Simulation summary

Fe2AlO2(BO3) [Pbam, no. 55] / r²SCAN+U / energy above hull 1 meV/atom / density 4.48 g/cm³
Ag3P2O7 [Imma, no. 74] / r²SCAN / energy above hull 0.0 meV/atom / cohesive energy 4.44 eV/atom / density 4.85 g/cm³
CuCoSnS4 [Imma] / r²SCAN / energy above hull 3 meV/atom / cohesive energy 3.88 eV/atom / density 4.92 g/cm³ / formation energy with spin-orbit coupling -0.488 eV/atom
Y2SnTe4 [C2/m] / r²SCAN+rVV10 / energy above hull 55 meV/atom / cohesive energy 4.40 eV/atom / density 5.46 g/cm³ / formation energy with spin-orbit coupling -1.219 eV/atom
TbHoSi2O7 [C2, no. 5] / r²SCAN (remark: 4f levels left out) / energy above hull 2 meV/atom / density 5.71 g/cm³
MnTa2(P2O7)3 [P2_1/c, no. 14] / r²SCAN+U / energy above hull 0.0 meV/atom / density 3.82 g/cm³ / formation energy with spin-orbit coupling -2.636 eV/atom
NaTlTcBr6 [P-31c, no. 163] / r²SCAN+rVV10 / energy above hull 51 meV/atom / cohesive energy 3.03 eV/atom / density 4.59 g/cm³ / formation energy with spin-orbit coupling -0.892 eV/atom
Am4Pd3Au [Pmm2, no. 25] / r²SCAN (remark: One compound that might be among its lowest competing phases, Am10Pd21 (structure by analogy, space group C2/m, with 62 atoms in its primitive cell), went uncalculated, so the energy above the hull may be too low) / energy above hull 0.0 meV/atom
Sr2InReN4 [P-1] / r²SCAN / energy above hull 0.0 meV/atom / cohesive energy 4.87 eV/atom / density 6.05 g/cm³ / formation energy with spin-orbit coupling -0.779 eV/atom
Ba2CaF6 [Immm, no. 71] / r²SCAN / energy above hull 43 meV/atom / cohesive energy 5.43 eV/atom / density 4.51 g/cm³
CsRbK2OBr2 [I4mm, no. 107] / r²SCAN+rVV10 / energy above hull 4 meV/atom / cohesive energy 3.00 eV/atom / density 3.35 g/cm³
NaNi2O4 [Pc, no. 7] / r²SCAN+U / energy above hull 8 meV/atom / density 4.42 g/cm³
hexagonal GST225 / r²SCAN+rVV10 / energy above hull 17 meV/atom / cohesive energy 3.00 eV/atom / density 6.34 g/cm³ / formation energy with spin-orbit coupling -0.078 eV/atom [observed: density 6.35 g/cm³ (trigonal, single crystal, X-ray density), formation enthalpy -96.16 kJ/mol, or -0.1107 eV/atom (layered tetradymite-like, 298 K, silver-saturated, extrapolated from 455-505 K, EMF of galvanic cells)]
ZnCr2Se4 [Fd-3m, no. 227] / r²SCAN / energy above hull 0.0 meV/atom / cohesive energy 3.52 eV/atom / density 5.51 g/cm³ [observed: density 5.49 g/cm³ (spinel, pycnometric)]
BaAg2Te2 [P-1, no. 2] / r²SCAN+rVV10 / energy above hull 44 meV/atom / cohesive energy 3.59 eV/atom / density 6.62 g/cm³ / formation energy with spin-orbit coupling -0.866 eV/atom
La2CuRuO6 [P-1, no. 2] / r²SCAN+U / energy above hull 34 meV/atom / density 7.15 g/cm³
Rb3KCu2P2 [Pm] / r²SCAN+rVV10 / energy above hull 3 meV/atom / cohesive energy 2.75 eV/atom / density 3.63 g/cm³
C20H8Cl2N4O4 [P2_1/c, no. 14] / r²SCAN+rVV10 / energy above hull 281 meV/atom / cohesive energy 5.59 eV/atom / density 1.82 g/cm³
FeIn2TeSe3 [P1, no. 1] / r²SCAN+rVV10 / energy above hull 36 meV/atom / cohesive energy 3.47 eV/atom / density 5.39 g/cm³ / formation energy with spin-orbit coupling -0.492 eV/atom
Sr3CaRe2N6 [P-3m1, no. 164] / r²SCAN / energy above hull 0.0 meV/atom / cohesive energy 5.21 eV/atom / density 5.55 g/cm³ / formation energy with spin-orbit coupling -0.928 eV/atom
C11H11NO3S [P-1, no. 2] / r²SCAN+rVV10 / energy above hull 155 meV/atom / cohesive energy 4.99 eV/atom / density 1.59 g/cm³
BaPdO3 [P6_3mc, no. 186] / r²SCAN / energy above hull 16 meV/atom / cohesive energy 4.58 eV/atom / density 6.42 g/cm³
NiO2F [P-1, no. 2] / r²SCAN+U+rVV10 / energy above hull 151 meV/atom / density 3.98 g/cm³
Y2Co3Ge4 [Cmce, no. 64] / r²SCAN / energy above hull 109 meV/atom / cohesive energy 4.69 eV/atom / density 7.47 g/cm³